Within r²SCAN + spin-orbit coupling, Bi2 Ge2 Se5 [P-3m1, #164] is found to have a valence spin splitting of 0.00 meV, a valence spin splitting coefficient α of 0.00 eV Å, a conduction spin splitting of 0.00 meV and a conduction spin splitting coefficient α of 0.00 eV Å. Within r²SCAN + spin-orbit coupling, C10H10N4O6 [Fdd2] is found to have a valence spin splitting of 0.00 meV and a conduction spin splitting of 0.00 meV. Within r²SCAN + spin-orbit coupling, BiPO4 [I41/amd] is found to have a valence spin splitting of 0.00 meV, a valence spin splitting coefficient α of 0.00 eV Å, a conduction spin splitting of 0.00 meV and a conduction spin splitting coefficient α of 0.00 eV Å. C10H10FNO3S [P-1, #2] was studied in r²SCAN + spin-orbit coupling, where its valence spin splitting equals 0.00 meV, its valence spin splitting coefficient α equals 0.00 eV Å, its conduction spin splitting equals 0.00 meV and its conduction spin splitting coefficient α equals 0.00 eV Å. Within r²SCAN + spin-orbit coupling, Ca1 N3 W1 [C2/m, #12] is found to have a valence spin splitting of 0.00 meV, a valence spin splitting coefficient α of 0.00 eV Å, a conduction spin splitting of 0.00 meV and a conduction spin splitting coefficient α of 0.00 eV Å. Within r²SCAN + spin-orbit coupling, CsRhMo2O8 [C2/m] is found to have a valence spin splitting of 0.00 meV, a valence spin splitting coefficient α of 0.00 eV Å, a conduction spin splitting of 0.00 meV and a conduction spin splitting coefficient α of 0.00 eV Å. tin dichloride difluoride [P-1, #2] was studied in r²SCAN + spin-orbit coupling, where its valence spin splitting equals 0.00 meV, its valence spin splitting coefficient α equals 0.00 eV Å, its conduction spin splitting equals 0.00 meV and its conduction spin splitting coefficient α equals 0.00 eV Å. C15H16N2O5 [P21, #4] was studied in r²SCAN + spin-orbit coupling, where its valence spin splitting equals 0.00 meV and its conduction spin splitting equals 0.00 meV. C8H10O8 [P21/c, #14] was studied in r²SCAN + spin-orbit coupling, where its valence spin splitting equals 0.00 meV, its valence spin splitting coefficient α equals 0.00 eV Å, its conduction spin splitting equals 0.00 meV and its conduction spin splitting coefficient α equals 0.00 eV Å. Within r²SCAN + spin-orbit coupling, YBO2Se [Cmc21] is found to have a valence spin splitting of 2 meV, a valence spin splitting coefficient α of 0.14 eV Å and a conduction spin splitting of 0.00 meV. FeAsP [Pmn21] was studied in r²SCAN + spin-orbit coupling, where its valence spin splitting equals 21 meV and its conduction spin splitting equals 11 meV. Within r²SCAN + spin-orbit coupling, Ca1 Ga1 I1 O6 [P-31c, #163] is found to have a valence spin splitting of 0.00 meV, a valence spin splitting coefficient α of 0.00 eV Å, a conduction spin splitting of 0.00 meV and a conduction spin splitting coefficient α of 0.00 eV Å. Within r²SCAN + spin-orbit coupling, NaMgPSO3·9H2O [P21, #4] is found to have a valence spin splitting of 0.00 meV and a conduction spin splitting of 0.00 meV. Within r²SCAN + spin-orbit coupling, Ag1 O8 Te2 Y1 [I-4, #82] is found to have a valence spin splitting of 69 meV and a conduction spin splitting of 0.00 meV. yttrium selenite [P63/m, #176] was studied in r²SCAN + spin-orbit coupling, where its valence spin splitting equals 0.00 meV, its valence spin splitting coefficient α equals 0.00 eV Å, its conduction spin splitting equals 0.00 meV and its conduction spin splitting coefficient α equals 0.00 eV Å. Cl8 K1 Mg2 Rb3 [P-3m1, #164] was studied in r²SCAN + spin-orbit coupling, where its valence spin splitting equals 0.00 meV, its valence spin splitting coefficient α equals 0.00 eV Å, its conduction spin splitting equals 0.00 meV and its conduction spin splitting coefficient α equals 0.00 eV Å. C2H4N5NaO6 [C2/c, #15] was studied in r²SCAN + spin-orbit coupling, where its valence spin splitting equals 0.00 meV, its valence spin splitting coefficient α equals 0.00 eV Å, its conduction spin splitting equals 0.00 meV and its conduction spin splitting coefficient α equals 0.00 eV Å. Within r²SCAN + spin-orbit coupling, Li1 O6 U1 V1 [P-1, #2] is found to have a valence spin splitting of 0.00 meV, a valence spin splitting coefficient α of 0.00 eV Å, a conduction spin splitting of 0.00 meV and a conduction spin splitting coefficient α of 0.00 eV Å. Rb2KBi2Cl9 [P321] was studied in r²SCAN + spin-orbit coupling, where its valence spin splitting equals 0.00 meV, its conduction spin splitting equals 20 meV and its conduction spin splitting coefficient α equals 0.25 eV Å. Within r²SCAN + spin-orbit coupling, C12H12N2O2S2 [P21/c, #14] is found to have a valence spin splitting of 0.00 meV, a valence spin splitting coefficient α of 0.00 eV Å, a conduction spin splitting of 0.00 meV and a conduction spin splitting coefficient α of 0.00 eV Å. Within r²SCAN + spin-orbit coupling, As2 Ca1 Si1 [I-42d, #122] is found to have a valence spin splitting of 0.00 meV, a valence spin splitting coefficient α of 0.12 eV Å and a conduction spin splitting of 17 meV. As1 Br1 Hg1 S2 [P21/m, #11] was studied in r²SCAN + spin-orbit coupling, where its valence spin splitting equals 0.00 meV, its valence spin splitting coefficient α equals 0.00 eV Å, its conduction spin splitting equals 0.00 meV and its conduction spin splitting coefficient α equals 0.00 eV Å. Within r²SCAN + spin-orbit coupling, C6H8N2O2 [P-1, #2] is found to have a valence spin splitting of 0.00 meV, a valence spin splitting coefficient α of 0.00 eV Å, a conduction spin splitting of 0.00 meV and a conduction spin splitting coefficient α of 0.00 eV Å. Within r²SCAN + spin-orbit coupling, C12H12N2 [P-1, #2] is found to have a valence spin splitting of 0.00 meV, a valence spin splitting coefficient α of 0.00 eV Å, a conduction spin splitting of 0.00 meV and a conduction spin splitting coefficient α of 0.00 eV Å. Within r²SCAN + spin-orbit coupling, Ba1 Ca1 Hg1 Sb2 [Cmc21, #36] is found to have a valence spin splitting of 9 meV, a valence spin splitting coefficient α of 0.33 eV Å, a conduction spin splitting of 0.00 meV and a conduction spin splitting coefficient α of 0.25 eV Å. Rb2Tl2PbBr6 [C2/m] was studied in r²SCAN + spin-orbit coupling, where its valence spin splitting equals 0.00 meV, its valence spin splitting coefficient α equals 0.00 eV Å, its conduction spin splitting equals 0.00 meV and its conduction spin splitting coefficient α equals 0.00 eV Å. Within r²SCAN + spin-orbit coupling, Ba1 Mg1 S4 Sn1 [Fdd2, #43] is found to have a valence spin splitting of 0.00 meV and a conduction spin splitting of 0.00 meV. Within r²SCAN + spin-orbit coupling, Au2 F12 Mg1 [C2/c, #15] is found to have a valence spin splitting of 0.00 meV, a valence spin splitting coefficient α of 0.00 eV Å, a conduction spin splitting of 0.00 meV and a conduction spin splitting coefficient α of 0.00 eV Å. Au1 Ga1 H6 Rb2 [Cm, #8] was studied in r²SCAN + spin-orbit coupling, where its valence spin splitting equals 19 meV and its conduction spin splitting equals 170 meV. Ag1 Cs1 Hg1 Se2 [Cmme, #67] was studied in r²SCAN + spin-orbit coupling, where its valence spin splitting equals 0.00 meV, its valence spin splitting coefficient α equals 0.00 eV Å, its conduction spin splitting equals 0.00 meV and its conduction spin splitting coefficient α equals 0.00 eV Å. Within r²SCAN + spin-orbit coupling, Ag1 Au1 O2 [Pmna, #53] is found to have a valence spin splitting of 0.00 meV, a valence spin splitting coefficient α of 0.00 eV Å, a conduction spin splitting of 0.00 meV and a conduction spin splitting coefficient α of 0.00 eV Å. Within r²SCAN + spin-orbit coupling, Ga1 P1 S2 Se2 [P222, #16] is found to have a valence spin splitting of 0.00 meV, a conduction spin splitting of 0.00 meV and a conduction spin splitting coefficient α of 0.08 eV Å.